Computed values

Ni$_5$PtCo$_2$ in I4/mmm, tetragonal; DFT-HSE06 (remark: doubtful: the cell isn't fully relaxed); density of states within about 0.4 eV of the Fermi level: 0.287 states/eV per atom; spin polarisation near the Fermi level: -39.75 %; highest zone-centre vibration of the computed cell: 288.9 cm⁻¹; largest spin moment on one atom: 2.415 μB; energy of mixing from Ni3Co and Pt3Co in the Pm-3m structure: -49.81 meV/atom